Simulation summary

At the r2SCAN level, orthorhombic CaNi6In6 (#71) shows a nearest-neighbour Ni–Ni distance of 2.63 Å, a minimum nickel–indium bond distance d_min of 2.67 Å and a minimum calcium–indium bond distance d_min of 2.92 Å.
According to r2SCAN, rhombohedral Sc3Zn7Al2 (#166) has a Sc 3d orbital occupancy per atom of 2.2, an EF-referenced center of mass of the occupied Sc 3d partial DOS of -1.49 eV, a Zn 3d orbital occupancy per atom of 9.9, an EF-referenced center of mass of the occupied Zn 3d partial DOS of -7.72 eV, an Al 3p orbital occupancy per atom of 3.0 and an EF-referenced center of mass of the occupied Al 3p partial DOS of -3.83 eV.
At the HSE06+BSE level, monoclinic ZnN6 (#5) shows an Eb (lowest direct exciton) of 2.632 eV and a spectral position of the lowest-energy bright exciton of 4.205 eV.
According to r2SCAN0, orthorhombic HfO2 (#62) has a computed minimum vertical gap between the valence and conduction bands of 7.48 eV and a density ρ of 8.35 g/cc. In experiments on HfO2 (phase not stated), the smallest direct gap is 5.9 eV and the density is 10.108 g/cm³ (X-ray diffraction).
According to r2SCAN + spin-orbit coupling, Bi2TeSe2 (R3m) (remark: The undoped crystal's own electrons and holes change the coefficient by 10 μV/K or more up to 10¹⁸ per cm³ at 300 K, up to 10¹⁹ at 600 K and up to 10²⁰ at 900 K, and the second set's often at heavier doping and lower temperature too. Those values, of which some even have their sign reversed, hang on the gap, and on giving electrons and holes the same relaxation time. r2SCAN usually makes a gap too narrow. HSE06 gives these bands a gap of 0.05 eV) has an a-axis electrical conductivity per relaxation time σ/τ of the undoped material at room temperature of 0.30 ×10¹⁸ per Ω m s, an a-axis electrical conductivity per relaxation time σ/τ of the undoped material at 600 K of 1.7 ×10¹⁸ per Ω m s, an a-axis electrical conductivity per relaxation time σ/τ of the undoped material at 900 K of 4.4 ×10¹⁸ per Ω m s, an undoped electrical conductivity over relaxation time along the c axis at room temperature of 0.078 ×10¹⁸ per Ω m s, an undoped electrical conductivity over relaxation time along the c axis at 600 K of 0.43 ×10¹⁸ per Ω m s and an undoped electrical conductivity over relaxation time along the c axis at 900 K of 1.1 ×10¹⁸ per Ω m s.
At the PET-OMat-S (machine-learned potential) level, tetragonal LaMnSi3 (#107) shows an isotropic shear modulus μ (Hill approximation) of 55.98 GPa, an aggregate Young's modulus Y (VRH) of 142.9 GPa, an elastic modulus C11 of 175.0 GPa, an elastic modulus C12 of 59.35 GPa, an elastic modulus C13 of 73.55 GPa and an elastic modulus C33 of 200.1 GPa.
At the r2SCAN level, hexagonal PtZn2Al (#194) shows a density of states at the Fermi energy including spin-orbit interaction of 0.20 per eV per atom and a cohesive energy with SOC of 3.49 eV/atom.
According to r2SCAN, tetragonal La2Ag4Ga3Sn (#115) has a La 5d orbital occupancy per atom of 2.1, an EF-referenced center of mass of the occupied La 5d partial DOS of -2.04 eV, a La 4f orbital occupancy per atom of 0.1, an EF-referenced center of mass of the occupied La 4f partial DOS of -1.56 eV, an Ag 4d orbital occupancy per atom of 9.7 and an EF-referenced center of mass of the occupied Ag 4d partial DOS of -5.26 eV.
At the r2SCAN level, tetragonal CuAg4Zn5 (#123) shows a bulk resistivity times mean free path along the axis where the product is largest of 10.2 ×10⁻¹⁶ Ω m².
According to r2SCAN+rVV10, monoclinic USnS4 (#12) has an enthalpy of formation of -0.94 eV/atom.
According to r2SCAN, orthorhombic PdPS (#60) has an Eg (r2SCAN, no SOC) of 1.04 eV. Experimentally, it has a band gap of 1.4 eV (single crystal, 300 to 450 K, thermal gap, twice the activation energy, resistivity vs temperature).
At the r2SCAN, with independent particles level, orthorhombic HfSb (#63) shows an extinction coefficient k of the film at 365 nm of 2.30 and a film refractive index at 365 nm of 3.08.
At the HSE06 level, monoclinic KSc5S8 (#12) shows a computed bandgap energy of 2.52 eV.
According to r2SCAN, trigonal CaAlSiH (#156) has a wavenumber of the highest-lying longitudinal polar phonon of 1376 1/cm.
At the PBEsol level, Y6ZnHg3In2 (I4mm) shows a longitudinal acoustic velocity (polycrystalline average) of 3.594 km s⁻¹, a transverse elastic wave velocity in the polycrystal of 1.779 km s⁻¹ and a θD from the mean sound velocity of 204.6 K.
According to r2SCAN+rVV10 with HSE06 band edges, monoclinic Al2O3(100) on top of Zn3P2(001) has a valence band lineup (film measured from the substrate) of -5.53 eV and a conduction band lineup (film measured from the substrate) of -0.06 eV.
At the r2SCAN level, CuPuSnS3 (P21/m) shows an enthalpy of formation of -1.09 eV/atom.
At the r2SCAN+rVV10 level, monoclinic RbAgVTe3 (#11) shows a density of states at the Fermi energy of 0.30 per eV per atom.
At the Boltzmann equation in r2SCAN, with Si's mass set to 112.4 level, CdSiP2 (I-42d) (temperature: 300, grain: 20, mass of: Si, mass: 112.4) shows a relative coherence contribution to the lattice thermal conductivity at room temperature (BTE, r2SCAN, one element's mass changed) of 0.57 %, a four-phonon contribution to the total scattering rate of heat-carrying phonons at room temperature with one element's mass modified (BTE, r2SCAN) of 11.6 %, a phonon mean free path at 50% cumulative lattice thermal conductivity at room temperature (BTE, r2SCAN, one element's mass changed) of 340.6 nm, a BTE-calculated LTC along the a axis at room temperature using r2SCAN with one element assigned a different mass of 17.63 W m⁻¹ K⁻¹, a r2SCAN lattice thermal conductivity κ_lat in the b direction at room temperature from the Boltzmann transport equation with one element's mass altered of 17.63 W m⁻¹ K⁻¹ and a phonon thermal conductivity in the c direction at room temperature from the BTE with r2SCAN force constants and one element assigned a different mass of 17.55 W m⁻¹ K⁻¹.
According to r2SCAN+U, monoclinic CoSn3(PO4)4 (#6) has a VB1–VB2 splitting in the spin channel of the VBM of 0.39 eV.
At the r2SCAN+rVV10 level, triclinic C24H32Br6N4Pb (#2) shows an average volume of nitrogen atoms by Bader partitioning of 11.5 Å^3, an average volume of hydrogen atoms by Bader partitioning of 5.0 Å^3, an average volume of lead atoms by Bader partitioning of 24.8 Å^3, an average volume of carbon atoms by Bader partitioning of 10.3 Å^3 and an average volume of bromine atoms by Bader partitioning of 39.9 Å^3.
According to r2SCAN, hexagonal YRu3Si2 (#191) has a frequency of the most intense Raman mode of 302 1/cm.
According to r2SCAN, rhombohedral Sm2Mn2Fe15 (#166) has an elastic shear modulus of 48 GPa.
At the r2SCAN level, tetragonal SnGe2O4 (#135) shows an average vibrational frequency of the tin atoms of 209 1/cm, an average vibrational frequency of the germanium atoms of 175 1/cm and an average vibrational frequency of the oxygen atoms of 411 1/cm.
At the r2SCAN level, orthorhombic BaPbS3 (#62) shows a magnetization M of 0.00 μB/atom.
According to SevenNet-0 (machine-learned potential), rhombohedral Ba2Rh2Ga (#166) has a volume per atom of 35.0 Å^3/atom.
At the r2SCAN level, tetragonal RhPt2Ag (#123) shows a volume per atom of 15.4 Å^3/atom.
At the r2SCAN+U level, tetragonal Ni(VO)2(PO4)2·4H2O (#87) shows an abs(CQ) for V of 13.6 MHz, a highest zero-field quadrupole resonance frequency of the V nuclei of 2.91 MHz, a Vzz at the H nucleus of 3.53 ×10²¹ V/m², a η of the EFG at H of 0.10, an abs(CQ) for H of 0.244 MHz and a highest zero-field quadrupole resonance frequency of the H nuclei of 0.189 MHz.
According to r2SCAN, tetragonal Ni12CuSb3 (#123) has a saturation magnetic polarisation Js of 0.080 T and a spin polarization at EF of -23 %.
According to r2SCAN+rVV10, C2H2Cl2Cu2N3 (Pnna) has a bulk-to-shear modulus ratio of 4.60, a longitudinal sound velocity of 3.79 km s⁻¹, a transverse sound velocity of 1.56 km s⁻¹, a mean sound velocity vm of 1.76 km s⁻¹, a Debye temperature (ΘD) of 224 K and a κ_min of 0.70 W m⁻¹ K⁻¹.
At the r2SCAN level, tetragonal Ta2Pd9Sn (#123) shows a free-carrier plasma energy without interband screening of 2.35 eV, a lowest bare plasma energy over all polarisations of 1.71 eV, a position of the lowest plasmon resonance of 20.71 eV, a solar energy absorption of an opaque layer of 41 %, a T_vis of a 10 nm film of 12 % and a width of the energy range where the principal components of Re ε differ in sign of 0.00 eV.
According to LDA, tetragonal Mg2GeSiAs4 (#82) has a volume per atom of 23.4 Å^3/atom.